{"compound": "Mo2SeS3", "space_group": "P3m1", "method": "r2SCAN and r2SCAN+rVV10", "ordinary refractive index": 3.891, "refractive index for polarisation parallel to the c-axis": 2.462}
{"compound": "SnGeO4", "space_group": "I41md, No. 109", "method": "DFT-r2SCAN", "ordinary refractive index": 2.005, "refractive index for polarisation parallel to the c-axis": 2.088}